Computed values

Calculations on Al2CaTe4 (I422, tetragonal) with PET-OMat-S (machine-learned potential) yield a G_Hill of 10.81 GPa, a Hill Young's modulus EH of 28.37 GPa, an elastic tensor component C11 of 29.04 GPa, an elastic tensor component C12 of 25.41 GPa, an elastic tensor component C13 of 13.14 GPa and an elastic tensor component C33 of 71.42 GPa.